Computed values

KHg2AlTe4 in No. 152 (temperature: 200) was studied in Boltzmann equation in r2SCAN, where its κl,avg (200 K, phonon BTE, r2SCAN) equals 0.36 W/m-K, its 200 K lattice thermal conductivity (LTC) in the lowest-κ direction from r2SCAN Boltzmann transport calculations equals 0.21 W/m-K, its lattice thermal conductivity anisotropy ratio κ_max/κ_min at 200 K (BTE, r2SCAN) equals 2.07, its mean relative phonon linewidth at 200 K (BTE, r2SCAN) equals 3.20 % and its proportion of κL due to wave-like phonon tunnelling at 200 K (Boltzmann equation, r2SCAN) equals 22.00 %.